Simulation summary

crystal	space group	theory	index of refraction at 589 nm for light polarized perpendicular to the c-axis	refractive index for 589 nm light polarised parallel to the c-axis
BaIrSbO₆	P312, no. 149	r²SCAN shifted to the HSE06 gap	1.53	2.26